Calculated properties

Formula, Space group, System, Theory, Remark, Result
GeV4Se4S4, F-43m, -, r2SCAN shifted to the HSE06 gap, -, n(0) 3.64; clamped-ion dielectric permittivity ε(∞) 13.3; RI at 589 nm 3.72; threshold energy for direct absorption of 1 per micrometer 0.78 eV; calculated absorption onset energy minus bandgap 0.03 eV; threshold energy for direct absorption of 10 per micrometer 1.03 eV
Be2Zn3S2Se3, R3m, -, DFT (PBEsol), -, cell volume per atom 18.9 Å³ per atom
trigonal erbium oxyselenide (0001) on a cubic CsHgF3(100) substrate, -, -, r2SCAN+rVV10, -, W_sep 1.50 J m⁻²; shortest interfacial contact distance 2.10 Å; interface dipole barrier 0.10 eV
C11H14Cl2F4N2OOs, P-1, -, r2SCAN+rVV10, -, zz component of the O electric-field-gradient tensor in its principal axis system -14.1 ×10²¹ V/m²; (V_xx − V_yy)/V_zz at the O site 0.82; modulus of the oxygen nuclear quadrupole coupling e²Qq/h 8.70 MHz; highest ν_NQR(O) 2.37 MHz
rhombohedral thorium(IV) nitride (0001) covered by cubic zinc thioaluminate (111), -, -, r2SCAN+rVV10 with HSE06 band edges, -, band offset VBM(ZnAl2S4) − VBM(Th3N4) -0.51 eV; band offset CBM(ZnAl2S4) − CBM(Th3N4) 0.67 eV
"a-Si–Al–B–O (23.9 at.% Si, 7.4 at.% Al, 3.9 at.% B and 64.8 at.% O)", -, -, r2SCAN+rVV10, a learned potential made the glass, density 2.273 g/cm3; elastic modulus (E) 64.195 GPa; mean cation coordination number 3.915; avg. bond length 1.629 Å; formation energy per atom -2.943 eV atom⁻¹
In2GeS, I-42d, -, HSE06+D3, -, calculated band gap E_g 0.81 eV
Tl7Sc9O24, P-1, "neutral V_O defect, O-rich regime", r2SCAN meta-GGA, -, energy of formation 2.01 eV
Ba2LuNbO6, Fm-3m, -, r2SCAN meta-GGA, -, modulus of rigidity 94 GPa; elastic modulus (E) 234 GPa
InAl3Sb4, Pmm2, "+1.6% uniaxial strain along [100], other dimensions held", DFT (PBEsol), -, E_strained − E_unstrained 2.179 meV atom⁻¹; uniaxial stress (tension positive) 1.417 GPa
Sn2ZrO4, P4_2/mbc, constrained to the Sn2TiO4 lattice, HSE06 hybrid DFT, -, average nearest-neighbor distance 2.069 Å; mean distance between the zirconium site and the 6 closest atoms 2.061 Å
cubic BaMoO3, -, -, "r2SCAN+DMFT at 600 K, paramagnetic", -, DMFT instantaneous local magnetic moment 1.81 μ_B; DMFT local moment m_loc on long timescales 0.63 μ_B; paramagnetic DMFT band gap 0.0 eV
CePtZn, Pnma, -, r2SCAN+SOC, -, "near-Fermi-level density of states (DOS, window half-width ≈ 0.4 eV) 1.762 states/eV per atom; highest spin magnetic moment among all atomic sites 0.507 μ_B; largest single-atom μ_orb (magnitude) 0.234 μ_B"
Zr3Ti4As4, Immm, -, r2SCAN meta-GGA, -, mean Bader atomic volume of zirconium 16.4 Å3; mean Bader atomic volume of titanium 12.6 Å3; mean Bader atomic volume of arsenic 24.0 Å3
BaSn(AsO4)2, P-3, -, r2SCAN meta-GGA, -, modulus of rigidity 32.3 GPa; elastic modulus (E) 78.9 GPa; negative ratio of transverse to axial strain 0.22; density 5.02 g/cm3; bulk modulus of elasticity 47.0 GPa; A^U 0.33
PdAg2F6, P-31m, -, PBEsol+DMFT, -, maximum long-time d-shell magnetic moment in the paramagnetic phase 0.136 μ_B; max. d-shell μ_inst 1.193 μ_B